DFT results

[PBEsol+SOC] cubic La-Y-Hg-Zn compound LaYHgZn (space group #216): lowest zone-center optical phonon frequency (negative if imaginary) = 70.90 cm⁻¹
[HSE06+SOC] rhombohedral Y6TeO12 (space group #148), p-type carriers: maximum PF/τ at 300 K = 18 ×10¹⁰ W/(m K² s), maximum PF/τ at 600 K = 21 ×10¹⁰ W/(m K² s), maximum PF/τ at 900 K = 20 ×10¹⁰ W/(m K² s)
[r2SCAN] cubic Pd-Cu-Sn compound Pd2CuSn (space group #225): nearest-neighbour Pd–Cu distance = 2.71 Å, nearest-neighbour Pd–Sn distance = 2.71 Å
[r2SCAN] HfNbSnC (space group P63mc): volume-normalized absorption cross section of a small nanosphere in water (400–700 nm) = 14 μm²/μm³, volume-normalized absorption cross section of a small nanosphere in water (700–1350 nm) = 6.1 μm²/μm³
[r2SCAN] Al40O60 glass, Te_{Al} center, ⟨E_f⟩ over sites, EF − E_VBM = 0 eV, elemental reservoirs: trigonal Te, cubic close-packed Al (remark: the same calculation in HSE06 failed its lab check; a learned potential made the glass): formation energy for q = +3 = 6.06 eV, formation energy for q = +2 = 5.96 eV, formation energy for q = +1 = 5.57 eV, formation energy for q = 0 = 8.39 eV
[HSE06] gallium arsenide (GaAs), Zn_{Ga}–Be_{Ga}: pair binding energy (energy cost of separating the pair) for Fermi level at the valence band maximum = -0.29 eV, pair binding energy (energy cost of separating the pair) for Fermi level in the middle of the gap = -0.29 eV, pair binding energy (energy cost of separating the pair) for Fermi level at the conduction band minimum = -0.29 eV, pair binding energy (energy cost of separating the pair) for neutral pair from neutral constituents = -0.29 eV
[r²SCAN+rVV10] SiO2(10-10) (P3_221)/InGaZnO4(11-20) (R3m) stack: minimum interfacial distance = 1.64 Å
[r²SCAN+U] layered LiFeSO5H: electric field gradient (EFG) Vzz at hydrogen nuclei = 3.70 ×10²¹ V/m², H quadrupolar asymmetry parameter ηQ = 0.01, H NQCC (absolute value) = 0.256 MHz, highest zero-field quadrupole resonance frequency of the H nuclei = 0.193 MHz, electric field gradient (EFG) Vzz at sulfur nuclei = 1.03 ×10²¹ V/m², S quadrupolar asymmetry parameter ηQ = 0.57
[r²SCAN+rVV10 with HSE06 band edges] monoclinic antimony telluride (Sb2Te3) (space group #12), Te_{Sb} center, Wyckoff 4i, x = 0.24, y = 0, z = 0.68, growth conditions giving the defect its lowest formation energy: ΔHf (EF = E_VBM + Eg/2) = 0.46 eV
[r²SCAN+U] tetragonal manganese zirconium tin oxide (MnZrSnO6) (space group #102): elastic constant C11 = 274 GPa, elastic constant C12 = 187 GPa, elastic constant C13 = 151 GPa, elastic constant C33 = 438 GPa, elastic constant C44 = 105 GPa, elastic constant C66 = 208 GPa
[r2SCAN] Ba3Ga2SnO8 (space group P-3m1) (remark: has imaginary modes; without LO-TO splitting): highest phonon wavenumber at q = 0 (without LO–TO splitting) = 782 cm⁻¹
[r²SCAN+SOC] cubic cobalt indium boride (Co3InB) (space group #221): cobalt orbital moment m_orb for S ∥ a = 0.052 μB
[r2SCAN] orthorhombic Ca-Ir-Ga-Sn compound CaIrGaSn (space group #36): DOS at EF = 0.41 per eV per atom
[HSE06] orthorhombic cesium cobalt sulfide (Cs2CoS2) (space group #72): calculated Eg = 3.44 eV
[r²SCAN+rVV10] (NO)(IF5)(NO3) (space group P-1): enthalpy of formation = -0.95 eV/atom
[r2SCAN] tetragonal Mo-Pt-Ga compound MoPt12Ga3 (space group #123): DOS at EF = 0.53 per eV per atom